Computed values

Task: estimate the HSE06 hybrid DFT result for elpasolite Cs2LiLaCl6 [Fm-3m].
Answer: conventional cell volume 1254 Å³ and number of formula units Z 4

Q: What does r2SCAN meta-GGA give for Ge2Sb [Cmcm]?
A: The conventional cell volume (Z = 4) is 330.1 Å³.

Task: estimate the GGA-PBE result for half-Heusler ErPdSb.
Answer: conventional cell volume (Z = 4) 282.6 Å³

Q: What does GGA-PBE give for NbW [Pm-3m]?
A: The conventional cell volume is 33.86 Å³, the number of formula units Z is 1 and the volume per atom is 16.93 Å³.

Task: estimate the MS-PBEl result for BaH4P4Sr3 [Imm2].
Answer: conventional cell volume 580.5 Å³, number of atoms in the cell 24 and volume per atom 24.19 Å³

Task: estimate the GGA-PBEsol result for In2Ga2Te3Se [Fmm2].
Answer: conventional cell volume 883.6 Å³ and number of formula units Z 4

Q: What does PET-OMat-S (machine-learned potential) give for O2Ti [P3121]?
A: The conventional cell volume is 182.1 Å³ and the number of formula units Z is 3.

Task: estimate the HSE06 hybrid DFT result for Ca4SnTe5 [I4/mmm].
Answer: conventional cell volume 649.8 Å³ and number of formula units Z 2